First-principles data

Al3BC3 [P63cm], B vacancy, site 4b at 1/3 2/3 0.26
functional: HSE06
remark: further charges may be stable
trap level E_t − E_v (3+/2+): 0.48 eV
trap depth E_c − E_t (3+/2+): 2.09 eV
trap level E_t − E_v (2+/1+): 0.70 eV
trap depth E_c − E_t (2+/1+): 1.88 eV
trap level E_t − E_v (1+/0): 0.97 eV
trap depth E_c − E_t (1+/0): 1.61 eV

Hf2 N6 Ta1 V3 [R32]
functional: AM05
calculated band-gap energy: 0.00 eV

Au2 Pd6 Zr1 [P42/mnm]
functional: r2SCAN
wavelength of the reflectance dip: 480 nm
reflectance R(λ_dip): 51 %

I8 K2 Mn3 [C2/m]
functional: r²SCAN+U+rVV10
magnitude of the Mn spin magnetic moment with spin-orbit coupling: 4.62 Bohr magnetons